Calculated properties

BiZnCaSrAs (No. 36) | r2SCAN meta-GGA | conventional cell volume (20 atoms) 568.2 Å³ | volume per atom 28.41 Å³
Zr2Co2Sn (Cmmm) | DFT-LDA | conventional cell volume 165.5 Å³ | number of formula units Z 2
Ga2TeSe (P3m1) | HSE06+D3 | conventional cell volume 222.6 Å³ | number of atoms in the cell 8
Cu<sub>2</sub>RhSc<sub>3</sub>Ge<sub>3</sub> (No. 38) | DFT (PBEsol) | conventional cell volume (Z = 2) 285.2 Å³